Within r2SCAN+U, a (010)-oriented V2Ni3O8 surface (Cmce, No. 64) (top layer half a layer of O, then NiVO2, from the bulk band edges) is found to have a surface ionization energy of 8.03 eV. a (201)-oriented NiGeO3 surface (Pmma, No. 51) (top layer O, then O and O, from the bulk band edges) was studied in HSE06, where its surface ionization energy equals 7.67 eV. Within HSE06, a (101)-oriented Al2ZnSe4 surface (I-42m, No. 121) (14.6 Å film) is found to have a surface ionization energy of 6.68 eV. a (11-20)-oriented wurtzite MgTe surface (top layer MgTe, then MgTe, from the bulk band edges) was studied in r2SCAN+rVV10, where its surface ionization energy equals 6.15 eV. Within r2SCAN+U, the (001) surface of Mn3O2(BO3) (Pbam) (ending in Mn3O4 over Mn3O6B2, from the bulk band edges) is found to have a surface ionization energy of 4.78 eV. Within r2SCAN+rVV10, a (11-20)-oriented AlSrGeH surface (P3m1, No. 156) is found to have a surface ionization energy of 4.11 eV. Within HSE06, a (100)-oriented titanite-type CaGe2O5 surface (C2/c, No. 15) (top layer O, then O and CaGe2O, from the bulk band edges) is found to have a surface ionization energy of 8.03 eV. a (101)-oriented InPd2Hf2Sb surface (I-42d, No. 122) (top layer Pd, then HfSb, from the bulk band edges) was studied in HSE06, where its surface ionization energy equals 4.19 eV. The (01-12) surface of CdCN2 (R-3m) (ending in N over CdC, from the bulk band edges) was studied in HSE06, where its surface ionization energy equals 5.73 eV. a (102)-oriented perovskite SnMnO3 surface (Pnma, No. 62) was studied in r2SCAN+U, where its surface ionization energy equals 5.13 eV. Within HSE06, a (010)-oriented Cd2MgSSe2 surface (Cmc21, No. 36) (10.9 Å film) is found to have a surface ionization energy of 6.51 eV. Within r2SCAN, the (11-1) surface of Sr5Si2N6 (C2/c) (ending in Sr over N, from the bulk band edges) is found to have a surface ionization energy of 1.98 eV. Within HSEsol, a sheet of Zn2CdSe3 is found to have an ionization potential of 6.64 eV. The (110) surface of Ag2TiO3 (C2/c) (ending in Ag over O and TiO, from the bulk band edges) was studied in HSE06, where its surface ionization energy equals 6.29 eV. A sheet of ZrSnO3 (R-3, No. 148) (1 layer) was studied in HSE06, where its surface ionization energy equals 6.18 eV. a (001)-oriented InSiSe3 surface (C2/m, No. 12) (top layer Se, then Si, from the bulk band edges) was studied in r2SCAN+rVV10, where its surface ionization energy equals 5.41 eV.